DFT results

Q: What does HSE06 give for WInRb<sub>2</sub>F<sub>6</sub> [Fm-3m, #225]?
A: The calculated minimum direct energy gap is 3.14 eV.

Task: estimate the r2SCAN result for the 193Ir Mössbauer spectrum of MgIr2Ge [Fm-3m].
Answer: Ir isomer shift relative to Ir metal -1.10 mm/s and Ir quadrupole splitting 0.00 mm/s